With r2SCAN+rVV10, we obtain for Au (100) (Fm3̄m) grown on AuBr (001) (P4₂/ncm) a shortest interatomic distance across the interface of 3.12 Å and an interface dipole potential step ΔV of 0.60 eV. Calculations on Be₄GaIr [#216] with SevenNet-0+D3(BJ) (machine-learned potential) yield a frequency of the lowest Γ-point optical mode (negative values denote imaginary frequencies) of 141.7 1/cm. Calculations on AuHfPdSc [#216] with r²SCAN yield an average Sc Bader charge of 1.63 e, an average Hf Bader charge of 1.67 e, an average Pd Bader charge of -1.50 e and an average Au Bader charge of -1.80 e. With HSE, we obtain for BeHI [#36] a theoretical lowest direct bandgap of 5.13 eV, a theoretical band gap including spin-orbit coupling of 4.71 eV and a theoretical Eg^dir (with SOC) of 4.87 eV.